We ran the Boltzmann equation for a metal (on r2SCAN's electron-phonon coupling, with PBEsol's spin-orbit correction) on ThB2C (Cmmm) (spin-orbit: if heavy) and found that its resistivity due to phonon scattering at 300 K, calculated with the r2SCAN functional and any correction for spin-orbit interaction is 14.05 uOhm cm, its lowest principal value of ρ_e-ph at 300 K from r2SCAN with any correction for spin-orbit interaction is 10.11 uOhm cm, its ρ_max/ρ_min over directions (r2SCAN, SOC-corrected where applicable) is 1.97, its r2SCAN electron mean free path at 300 K, including any spin-orbit correction is 10.0 nm, its Drude scattering time τ at 300 K is 11.6 fs and its electrical resistivity of a square nanowire 8 nm wide at 300 K (r2SCAN, with any SOC correction) is 18.9 uOhm cm.